First-principles data

When monoclinic calcium zirconium titanium oxide Ca2ZrTiO6 (C2/m) is calculated with rigid-ion Morse (force field), the conventional cell volume (20 atoms) is 244.6 Å³. We ran DFT (r2SCAN) on Ti2SiAs3 (P-4m2) and found that its conventional cell volume (Z = 1) is 96.84 Å³. When filled skutterudite CaFe4Sb12 is calculated with AM05, the conventional cell volume is 742.2 Å³ and the number of formula units Z is 2. When URhAl (P-62m) is calculated with PET-OMat-S (machine-learned potential), the conventional cell volume is 168.1 Å³, the number of atoms in the cell is 9 and the volume per atom is 18.67 Å³. We ran DFT (r2SCAN) on TiGeO4 (I-4m2) and found that its conventional cell volume (12 atoms) is 131.7 Å³. When monoclinic zirconium ruthenium germanide Zr2RuGe (P21/m) is calculated with SevenNet-0 (machine-learned potential), the conventional cell volume is 152.4 Å³, the number of formula units Z is 2 and the volume per atom is 19.05 Å³. When MgCd2S3 (P63mc) is calculated with DFT (LDA), the conventional cell volume is 285.4 Å³ and the number of formula units Z is 2. We ran DFT (r2SCAN) on tetragonal intermetallic Ti2Ru3Al (P4/mmm) and found that its conventional cell volume (Z = 1) is 84.18 Å³ and its volume per atom is 14.03 Å³. When Sr2CeRhO6 (P21/c) is calculated with DFT (r2SCAN), the conventional cell volume (20 atoms) is 279.6 Å³ and the volume per atom is 13.98 Å³. When tetragonal hafnium tantalum niobium carbide Hf2TaNbC4 (P4/mmm) is calculated with DFT-PBEsol, the conventional cell volume (8 atoms) is 92.30 Å³. We ran DFT (LDA) on tetragonal Ca5Se4Te (I4/m) and found that its conventional cell volume is 510.2 Å³ and its number of atoms in the cell is 20. When tetragonal magnesium zinc selenide MgZnSe2 (I-42d) is calculated with DFT-PBEsol, the conventional cell volume is 386.9 Å³, the number of formula units Z is 4 and the volume per atom is 24.18 Å³.